{"formula": "Ir5Sc2Sn", "sg": "Pbam", "xc": "r²SCAN", "N(E_F) including spin-orbit coupling [per eV per atom]": 0.43}
{"formula": "At5CuY4", "sg": "C2/m", "xc": "r²SCAN+rVV10", "N(E_F) including spin-orbit coupling [per eV per atom]": 0.33}
{"formula": "Au3Sr3Zn8", "sg": "Immm", "xc": "r²SCAN", "N(E_F) including spin-orbit coupling [per eV per atom]": 0.42}
{"formula": "Cl6KPu2", "sg": "P-31m", "xc": "r²SCAN+rVV10", "N(E_F) including spin-orbit coupling [per eV per atom]": 0.72}
{"formula": "RhPtSn2", "sg": "P-3m1", "xc": "r²SCAN", "N(E_F) including spin-orbit coupling [per eV per atom]": 0.39}
{"formula": "B2Fe5GaHf2", "sg": "Pbam", "xc": "r²SCAN", "N(E_F) including spin-orbit coupling [per eV per atom]": 0.56}
{"formula": "Rh3Sb2As2", "sg": "P21/c", "xc": "r²SCAN", "N(E_F) including spin-orbit coupling [per eV per atom]": 0.55}
{"formula": "Ag2Br8Ta", "sg": "P2/m", "xc": "r²SCAN+rVV10", "N(E_F) including spin-orbit coupling [per eV per atom]": 0.14}
{"formula": "SrCa2Pt7B2", "sg": "R-3m", "xc": "r²SCAN", "N(E_F) including spin-orbit coupling [per eV per atom]": 0.21}
{"formula": "HfNb2Ta8", "sg": "C2/m", "xc": "r²SCAN", "N(E_F) including spin-orbit coupling [per eV per atom]": 1.35, "atomisation energy per atom including spin-orbit effects [eV per atom]": 7.13}
{"formula": "Au2NiSn2", "sg": "I41/amd", "xc": "r²SCAN", "N(E_F) including spin-orbit coupling [per eV per atom]": 0.41}
{"formula": "Tb5Tl3", "sg": "I4/mcm", "xc": "r²SCAN", "remark": "4f levels left out", "N(E_F) including spin-orbit coupling [per eV per atom]": 0.53}
{"formula": "Ga2Pt8Ta", "sg": "C2/m", "xc": "r²SCAN", "N(E_F) including spin-orbit coupling [per eV per atom]": 0.67}
{"formula": "Sc3HfCo4", "sg": "Pmmm", "xc": "r²SCAN", "N(E_F) including spin-orbit coupling [per eV per atom]": 0.35, "atomisation energy per atom including spin-orbit effects [eV per atom]": 4.92}
{"formula": "BiInN2Sc4", "sg": "P-6m2", "xc": "r²SCAN", "N(E_F) including spin-orbit coupling [per eV per atom]": 0.48}
{"formula": "AlGa2Hf", "sg": "I4/mmm", "xc": "r²SCAN", "N(E_F) including spin-orbit coupling [per eV per atom]": 0.26}